Q: What does r²SCAN+D4 give for tantalum(IV) selenide in P-3m1, no. 164?
A: The volume of the conventional unit cell is 277.7 Å³ and the number of formula units Z is 4.

Task: estimate the PET-OMat-S+D3(BJ) (machine-learned potential) result for AuGaBrI3 in P1, no. 1.
Answer: volume of the conventional unit cell 217.2 Å³ and number of formula units Z 1

Task: estimate the r²SCAN+D3(BJ) result for SnZnSe2 in P3m1.
Answer: volume of the conventional unit cell 218.8 Å³, number of formula units Z 2 and volume per atom 27.34 Å³

Q: What does PBE give for GaSc2AlB2N6 in Cm, no. 8?
A: The volume of the conventional unit cell is 247.5 Å³, the number of formula units Z is 2 and the volume per atom is 10.31 Å³.

Q: What does PBE give for IrSi in Pm-3m?
A: The volume of the conventional unit cell (Z = 1) is 27.08 Å³ and the volume per atom is 13.54 Å³.

Task: estimate the r2SCAN result for LuWN3 in R3c, no. 161.
Answer: volume of the conventional unit cell (hexagonal axes, 30 atoms) 362.3 Å³ and volume per atom 12.08 Å³

Task: estimate the SevenNet-l3i5 (machine-learned potential) result for NbMoAs2 in P-6m2, no. 187.
Answer: volume of the conventional unit cell (4 atoms) 69.37 Å³

Task: estimate the PET-OMat-S (machine-learned potential) result for WV7N8 in P-3m1, no. 164.
Answer: volume of the conventional unit cell (16 atoms) 143.2 Å³ and volume per atom 8.948 Å³

Task: estimate the r2SCAN result for SrCoSn2 in Cmcm, no. 63.
Answer: volume of the conventional unit cell 379.8 Å³ and number of atoms in the cell 16

Task: estimate the r²SCAN+U result for CrNbVO6 in P4_2nm, no. 102.
Answer: volume of the conventional unit cell (18 atoms) 188.8 Å³ and volume per atom 10.49 Å³

Task: estimate the rMS-RPBEl result for BeCdSeTe in Pmm2, no. 25.
Answer: volume of the conventional unit cell (Z = 1) 103.5 Å³ and volume per atom 25.88 Å³

Task: estimate the PBEsol result for Sr3PtO4 in I4/mmm, no. 139.
Answer: volume of the conventional unit cell (16 atoms) 245.9 Å³ and volume per atom 15.37 Å³

Q: What does HSE06 give for CsAuO in I4/mmm, no. 139?
A: The volume of the conventional unit cell (24 atoms) is 662.8 Å³.

Q: What does MACE-MPA-0 (machine-learned potential) give for ZnHg3S2Se2 in C2, no. 5?
A: The volume of the conventional unit cell is 432.0 Å³ and the number of formula units Z is 2.

Task: estimate the HISS result for tetragonal triuranium silicide.
Answer: volume of the conventional unit cell (Z = 4) 299.0 Å³

Q: What does MACE-MPA-0 (machine-learned potential) give for ordered TaSi0.5Ge1.5 in C2, no. 5?
A: The volume of the conventional unit cell is 189.5 Å³ and the number of atoms in the cell is 12.